Simulation summary

Formula, Space group, Functional, Density ρ [g/cm^3], Signed distance to the hull of all other phases (positive above) [meV/atom], Atomization energy per atom [eV per atom]
tetragonal BaIn₂Te₄, #122, DFT-r2SCAN, 5.14, 94, 3.16